Calculated properties

We ran DFT (PBEsol) on Ti4SbN2S [P-6m2] and found that its lowest optical phonon frequency at Γ (imaginary shown as negative) is 105.2 cm⁻¹, its ρ_ab (phonon-limited, 300 K) is 25.50 uOhm cm, its phonon-limited resistivity along the c axis at 300 K is 36.67 uOhm cm, its electron-phonon interaction constant lambda is 0.447 and its electronic mean free path at T = 300 K is 4.761 nm.
We ran DFT (r2SCAN) on monoclinic La₂BiRhO₆ [P2₁/c] and found that its dE_g/dP is 3.1 meV/GPa, its calculated dE_g/d ln V is -0.48 eV, its calculated logarithmic volume derivative of the minimum direct bandgap is -0.51 eV and its K is 157 GPa.
We ran r2SCAN+rVV10 on cubic Rb₄CePa₃S₁₂ [Im-3m] and found that its lightness in the CIE L*a*b* color space is 58, its a* (CIELAB colour) is -3, its CIELAB b* is 5 and its CIELAB chroma is 6.
When C30H26Cu3N4O10 [P-1] is calculated with hybrid DFT (HSE06), the calculated bandgap energy is 2.07 eV.
When cubic Ba₆Sr₂RhPt [Fm-3m] is calculated with DFT (r2SCAN), the DOS at the Fermi level (SOC included) is 0.93 per eV per atom.
When trigonal ZrRuBr₆ [P31m] is calculated with rVV10, the cell volume per atom is 28.9 Å³/atom.
When P63/m Nb3Te4(10-10) on F-43m InSb(110) is calculated with r2SCAN+rVV10, the shortest interatomic distance across the interface is 2.84 Å and the interfacial dipole energy is -0.642 eV.
When rhombohedral ZnGaAsS [R3m] is calculated with DFT (r2SCAN), the calculated density is 4.72 g cm⁻³, the energy above the lowest-energy combination of other phases is 41 meV/atom and the cohesive energy is 3.20 eV/atom.